{"compound": "hexagonal Zr5Sb3S", "space_group": "P63/mcm", "method": "r2SCAN", "unit-cell volume (Z = 2) [Å³]": 377.6}
{"compound": "rhombohedral SnGe6Si", "space_group": "R3m", "method": "HSE06", "unit-cell volume (hexagonal axes) [Å³]": 574.6, "number of formula units Z": 3, "volume per atom [Å³]": 23.94}
{"compound": "monoclinic Fr6H5I", "space_group": "C2/m", "method": "r2SCAN+rVV10", "unit-cell volume (Z = 2) [Å³]": 913.4}
{"compound": "rhombohedral NbSCl", "space_group": "R3m", "method": "r2SCAN+rVV10", "unit-cell volume (hexagonal axes) [Å³]": 174.8, "number of atoms in the cell": 9, "volume per atom [Å³]": 19.42}
{"compound": "monoclinic Sn2PbSTe2", "space_group": "Cm", "method": "r2SCAN", "unit-cell volume (12 atoms) [Å³]": 374.9}
{"compound": "orthorhombic TlCuThSeS2", "space_group": "Cmcm", "method": "r2SCAN", "unit-cell volume (Z = 4) [Å³]": 638.6}
{"compound": "monoclinic Zn3MnVN4 (zinc manganese vanadium nitride)", "space_group": "C2", "method": "r2SCAN", "unit-cell volume (144 atoms) [Å³]": 1724}
{"compound": "GaSb", "space_group": "P4/nmm", "method": "rev-vdW-DF2", "unit-cell volume [Å³]": 94.95, "number of formula units Z": 2}
{"compound": "monoclinic NaLi2NbSi4O12", "space_group": "P21", "method": "r2SCAN", "unit-cell volume (Z = 2) [Å³]": 452.4}
{"compound": "Nb3CrAl2C2", "space_group": "P3m1", "method": "r2SCAN", "unit-cell volume [Å³]": 109.4, "number of formula units Z": 1, "volume per atom [Å³]": 13.67}
{"compound": "NaCl-type RbBr", "method": "PBE", "unit-cell volume [Å³]": 346.2, "number of atoms in the cell": 8}
{"compound": "cubic Sr-Ag-In compound SrAg4In", "space_group": "F-43m", "method": "rSCAN", "unit-cell volume (Z = 4) [Å³]": 514.8, "volume per atom [Å³]": 21.45}
{"compound": "zircon-type CeSiO4", "method": "HSEsol", "unit-cell volume (24 atoms) [Å³]": 294.5}
{"compound": "rhombohedral ordered Cd0.6Zn0.4S0.2Se0.8", "space_group": "R3m", "method": "Stillinger-Weber (force field)", "unit-cell volume (hexagonal axes) [Å³]": 751.0, "number of atoms in the cell": 30, "volume per atom [Å³]": 25.03}
{"compound": "trigonal WHf2S6 (tungsten hafnium sulfide)", "space_group": "P-31m", "method": "LDA", "unit-cell volume (9 atoms) [Å³]": 173.9}
{"compound": "monoclinic Si3Sn2Ge", "space_group": "Cm", "method": "GFN1-xTB (tight binding)", "unit-cell volume (Z = 4) [Å³]": 611.4}